DFT results

| Formula | Space group | System | Method | Result | measured |
|---|---|---|---|---|---|
| Sc4NS2 | Cmmm | - | DFT-r2SCAN | interband ε2 (0.5 eV) 36; interband ε2 (0.75 eV) 30; interband ε2 (1 eV) 30; interband ε2 (1.25 eV) 18; interband ε2 (1.5 eV) 15; interband ε2 (2 eV) 9.7 | - |
| diamond cubic Si | Fd-3m | P on Si's site next to interstitial C | DFT-HSE06 | binding energy (positive if they attract) (P_Si(+1) + C_i(0) → P_Si–C_i(+1)) 0.29 eV; binding energy (positive if they attract) (P_Si(+1) + C_i(-1) → P_Si–C_i(0)) 1.04 eV; binding energy (positive if they attract) (P_Si(+1) + C_i(-1) + e⁻ → P_Si–C_i(-1)) 1.47 eV | - |
| Cr4GeTe8 | F-43m | temperature: 600 K | r2SCAN+rVV10 | frequency below which heat is carried (50%) 31 cm-1; frequency below which heat is carried (90%) 65 cm-1 | - |
| wurtzite BAs | P63mc | 4 GPa | DFT-r2SCAN | lowest optical phonon at the zone centre (negative if imaginary) 138.3 cm⁻¹; mean lattice thermal conductivity at 300 K 1125 W/(m K); lattice thermal conductivity across the c axis at 300 K 1208 W/(m K); lattice thermal conductivity along the c axis at 300 K 959.0 W/(m K); mean lattice thermal conductivity at 300 K with a single isotope of each element 1300 W/(m K) | BAs (cubic, F-43m) at ambient pressure: thermal conductivity = 1300 W/(m K); BAs (zincblende, F-43m) at ambient pressure: thermal conductivity = 11.4 W/(cm K) |